DFT results

crystal; space group; method; result
MgZnO2; P3m1; PET-OMat-S+D3(BJ) (machine-learned potential); "volume of the conventional unit cell 144.2 Å³; number of formula units Z 3"
Ni4Co3; R3, #146; PET-OMat-S (machine-learned potential); "volume of the conventional unit cell (hexagonal axes) 226.1 Å³; number of atoms in the cell 21"
GaInSeTe; Ima2, #46; PBE; "volume of the conventional unit cell 467.3 Å³; number of formula units Z 4"
In2Al3GaN6; Pm; HSE06; "volume of the conventional unit cell 144.6 Å³; number of atoms in the cell 12"
Pd3Ba4Si5; P-6m2, #187; r2SCAN; "volume of the conventional unit cell 310.2 Å³; number of formula units Z 1; volume per atom 25.85 Å³"
layered perovskite Sr2RuO4; I4/mmm; SevenNet-l3i5 (machine-learned potential); "volume of the conventional unit cell (14 atoms) 197.2 Å³; volume per atom 14.08 Å³"
Ba2H3NO6; P-62m; MACE-MPA-0 (machine-learned potential); volume of the conventional unit cell (Z = 1) 165.8 Å³
Ga3Co2Mg2; C2/m, #12; PBEsol; "volume of the conventional unit cell (14 atoms) 211.1 Å³; volume per atom 15.08 Å³"
Ag4TeSe2S3; C2/m, #12; PET-OMat-S (machine-learned potential); "volume of the conventional unit cell 414.0 Å³; number of formula units Z 2; volume per atom 20.70 Å³"
ordered Ta0.5Nb0.5Sn2; I422, #97; r2SCAN; volume of the conventional unit cell (12 atoms) 268.4 Å³
3R-WS2; -; rev-vdW-DF2; "volume of the conventional unit cell (hexagonal axes) 161.6 Å³; number of atoms in the cell 9; volume per atom 17.96 Å³"
MoSeTe; P3m1; LDA; "volume of the conventional unit cell 65.17 Å³; number of formula units Z 1"
Pb3Cl3I2Br; R3, #146; r2SCAN+rVV10; "volume of the conventional unit cell (hexagonal axes) 951.6 Å³; number of atoms in the cell 27"
C2H7N3S2; P-1, #2; rVV10; "volume of the conventional unit cell (Z = 2) 273.6 Å³; volume per atom 9.771 Å³"
Pb2CaBaO6; P4/mmm, #123; PBEsol; "volume of the conventional unit cell 152.8 Å³; number of atoms in the cell 10; volume per atom 15.28 Å³"
anti-Ruddlesden–Popper Ca4As2O; -; SevenNet-0 (machine-learned potential); "volume of the conventional unit cell (Z = 2) 323.1 Å³; volume per atom 23.08 Å³"